First-principles data

Q: What does HSE06 give for V2Ca3O7 in No. 8?
A: The electronic permittivity is 4.90, the refractive index is 2.21, the birefringence is 0.020, the reflectance below the gap is 0.143 and the electronic polarisability is 18.7 Å³ per formula unit.

Q: What does HSE06 give for W2HfO8 in No. 198?
A: The electronic permittivity is 3.12, the refractive index is 1.77, the birefringence is 0.000, the reflectance below the gap is 0.077 and the electronic polarisability is 19.0 Å³ per formula unit.

Q: What does HSE06 give for Rb2Sn2O3 in R-3m?
A: The electronic permittivity is 4.23, the refractive index is 2.06, the birefringence is 0.131, the reflectance below the gap is 0.120 and the electronic polarisability is 20.2 Å³ per formula unit.

Q: What does r2SCAN give for ZnGaON in Pmc21?
A: The electronic permittivity is 5.06, the ionic permittivity is 5.39, the refractive index is 2.25, the birefringence is 0.038, the reflectance below the gap is 0.148 and the electronic polarisability is 6.42 Å³ per formula unit.

Task: estimate the r2SCAN+U and HSE06 result for CrPdF6 in No. 2.
Answer: electronic permittivity 3.44, ionic permittivity 2.39, refractive index 1.85, birefringence 0.083, reflectance below the gap 0.090 and electronic polarisability 10.3 Å³ per formula unit

Q: What does PBEsol+U give for Ag3FeF8 in P1?
A: The electronic permittivity is 3.42, the ionic permittivity is 2.79, the refractive index is 1.85, the birefringence is 0.370, the reflectance below the gap is 0.089 and the electronic polarisability is 21.9 Å³ per formula unit.

Q: What does r2SCAN give for AlH3 in Cmcm?
A: The electronic permittivity is 3.57, the ionic permittivity is 4.93, the refractive index is 1.89, the birefringence is 0.025, the reflectance below the gap is 0.095 and the electronic polarisability is 4.30 Å³ per formula unit.

Q: What does r2SCAN give for Zn3GeF8 in No. 8 (remark: has imaginary modes)?
A: The electronic permittivity is 2.30, the refractive index is 1.52, the birefringence is 0.044, the reflectance below the gap is 0.042, the electronic polarisability is 13.2 Å³ per formula unit and the highest polar longitudinal frequency is 620 cm-1.

Task: estimate the r2SCAN+U and HSE06 result for MnSO3 in No. 14.
Answer: electronic permittivity 2.94, ionic permittivity 4.28, refractive index 1.72, birefringence 0.068, reflectance below the gap 0.069 and electronic polarisability 6.35 Å³ per formula unit

Q: What does r2SCAN give for SrBaF4 in No. 141?
A: The electronic permittivity is 2.22, the ionic permittivity is 5.07, the refractive index is 1.49, the birefringence is 0.002, the reflectance below the gap is 0.039 and the electronic polarisability is 7.45 Å³ per formula unit.

Q: What does r2SCAN give for 2H-InCuO2?
A: The electronic permittivity is 4.99, the ionic permittivity is 3.23, the refractive index is 2.23, the birefringence is 0.203, the reflectance below the gap is 0.145 and the electronic polarisability is 7.45 Å³ per formula unit.

Q: What does r2SCAN give for AgTeO3 in P21/m?
A: The electronic permittivity is 5.05, the ionic permittivity is 19.8, the refractive index is 2.25, the birefringence is 0.135, the reflectance below the gap is 0.148 and the electronic polarisability is 9.48 Å³ per formula unit.

Task: estimate the r2SCAN result for YLiSiO4 in No. 14.
Answer: electronic permittivity 2.99, ionic permittivity 5.54, refractive index 1.73, birefringence 0.060, reflectance below the gap 0.072 and electronic polarisability 7.90 Å³ per formula unit

Q: What does r2SCAN and HSE06 give for CuSr2F6 in No. 64?
A: The electronic permittivity is 2.17, the ionic permittivity is 4.22, the refractive index is 1.47, the birefringence is 0.016, the reflectance below the gap is 0.037 and the electronic polarisability is 9.01 Å³ per formula unit.

Task: estimate the r2SCAN result for monoclinic Cu2SiS3 in No. 9.
Answer: electronic permittivity 7.89, ionic permittivity 1.83, refractive index 2.81, birefringence 0.081, reflectance below the gap 0.226 and electronic polarisability 17.4 Å³ per formula unit

Q: What does r2SCAN give for ZnInON in Pca21?
A: The electronic permittivity is 6.76, the ionic permittivity is 5.55, the refractive index is 2.60, the birefringence is 0.177, the reflectance below the gap is 0.198 and the electronic polarisability is 8.59 Å³ per formula unit.